{"formula": "La₇Ir₃", "sg": "P6₃mc, no. 186", "xc": "r2SCAN", "magnetic moment [μB per formula unit]": 0.00}
{"formula": "ScVO₄ (scandium vanadate)", "sg": "Cmcm, no. 63", "xc": "r2SCAN", "total magnetic moment [μB per formula unit]": 0.00}
{"formula": "BeSiAsI", "sg": "P-3m1", "xc": "HSE06+D3", "magnetic moment per formula unit [μB]": 0.00}
{"formula": "perovskite gadolinium scandate", "xc": "r2SCAN", "remark": "other calculations of this phase find no net moment", "magnetic moment per formula unit [μB]": 7.0}
{"formula": "TlCrGeS₄", "sg": "Pm, no. 6", "xc": "r2SCAN", "net magnetic moment [μB per formula unit]": 0.00}
{"formula": "MgSn₂Cl₆", "sg": "R3, no. 146", "xc": "r2SCAN+rVV10", "net magnetisation per formula unit [μ_B]": 0.00}
{"formula": "Cr₂Cu₅Ga₃", "sg": "R3m, no. 160", "xc": "r2SCAN", "magnetic moment per formula unit [μB]": 0.00}
{"formula": "Fe₃Si (triiron silicide)", "sg": "I4/mmm, no. 139", "xc": "r2SCAN", "total spin moment [μB per formula unit]": 6.56}
{"formula": "Na₃AgS₂", "sg": "Ibam, no. 72", "xc": "r2SCAN", "net magnetisation per formula unit [μ_B]": 0.00}
{"formula": "CuGa₃₁Sb₈As₂₄", "sg": "R3m, no. 160", "xc": "r2SCAN+rVV10", "total magnetic moment per formula unit [μB]": 0.00}
{"formula": "Ti2CoPdCu2Al2", "sg": "P-4m2", "xc": "r2SCAN", "net magnetic moment [μB per formula unit]": 0.00}
{"formula": "Eu₂GeN₂O₂", "sg": "P3̄m1, no. 164", "xc": "TM", "remark": "another spin order may be lower", "magnetic moment [μB per formula unit]": 12.00}
{"formula": "Na₃₂PdO₁₅", "sg": "Im3̄m, no. 229", "xc": "r2SCAN", "magnetic moment per formula unit [μB]": 0.00}
{"formula": "GeS (germanium monosulfide)", "sg": "Cmcm, no. 63", "xc": "r2SCAN+rVV10", "magnetic moment [μB per formula unit]": 0.00}
{"formula": "V₃ZrS₅Te₃", "sg": "P3m1, no. 156", "xc": "BEEF-vdW", "remark": "another spin order may be lower", "net magnetic moment [μB/formula unit]": 3.42}
{"formula": "Ca(OH)2·H2O", "sg": "Pmc21", "xc": "r2SCAN+D3", "magnetic moment [μB/formula unit]": 0.00}